Crystal  Space group  Theory  Diffusion Monte Carlo correction to the cohesive energy [eV atom⁻¹]
Sr4OCl6  P6_3mc, no. 186  diffusion Monte Carlo on cohesion (with LDA's fixed nodes, against r2SCAN)  -0.01
CaCl2F8  C2/c  diffusion Monte Carlo on cohesion (with LDA's fixed nodes, against r2SCAN)  -0.24
zinc-blende AlAs  -  diffusion Monte Carlo on cohesion (with LDA's fixed nodes, against r2SCAN+rVV10)  -0.18
Be8MgC3N2  P-3m1, no. 164  diffusion Monte Carlo on cohesion (with LDA's fixed nodes, against r2SCAN+rVV10)  -0.34
Ca3SbP  Pm-3m, no. 221  diffusion Monte Carlo on cohesion (with LDA's fixed nodes, against r2SCAN+rVV10)  -0.35
MgB2O4  C2/c  diffusion Monte Carlo on cohesion (with LDA's fixed nodes, against r2SCAN+rVV10)  -0.13
takedaite (Ca3B2O6)  -  diffusion Monte Carlo on cohesion (with LDA's fixed nodes, against r2SCAN)  -0.12